Simulation summary

When La2SnSe (I41/amd) is calculated with r²SCAN+rVV10, the V_zz at the La nucleus is 7.99 ×10²¹ V/m², the (V_xx − V_yy)/V_zz at the La site is 0.67, the magnitude of e²qQ/h at the La site is 39.8 MHz, the frequency of the uppermost La NQR line is 8.12 MHz, the V_zz at the Sn nucleus is -2.09 ×10²¹ V/m² and the (V_xx − V_yy)/V_zz at the Sn site is 0.00. When tetragonal Mg-Ti-Co compound MgTi5Co4 (P4/mmm, no. 123) is calculated with r2SCAN meta-GGA, the V_zz at the Mg nucleus is -0.28 ×10²¹ V/m², the (V_xx − V_yy)/V_zz at the Mg site is 0.00, the magnitude of e²qQ/h at the Mg site is 1.35 MHz and the frequency of the uppermost Mg NQR line is 0.405 MHz. When CdCr2S4 thiospinel is calculated with r2SCAN meta-GGA, the V_zz at the Cd nucleus is 0.00 ×10²¹ V/m², the V_zz at the Cr nucleus is -1.25 ×10²¹ V/m², the (V_xx − V_yy)/V_zz at the Cr site is 0.00, the magnitude of e²qQ/h at the Cr site is 4.52 MHz, the frequency of the uppermost Cr NQR line is 2.26 MHz and the V_zz at the S nucleus is 2.15 ×10²¹ V/m². When monoclinic Sr(H2PO2)2 (C2/c, no. 15) is calculated with r²SCAN+rVV10, the V_zz at the Sr nucleus is 4.37 ×10²¹ V/m², the (V_xx − V_yy)/V_zz at the Sr site is 0.04, the magnitude of e²qQ/h at the Sr site is 32.2 MHz, the frequency of the uppermost Sr NQR line is 5.37 MHz, the V_zz at the P nucleus is -0.48 ×10²¹ V/m² and the (V_xx − V_yy)/V_zz at the P site is 0.85.